Calculated properties

- YScNi4 (F-43m): r²SCAN conventional cell volume 341.5 Å³, number of atoms in the cell 24, volume per atom 14.23 Å³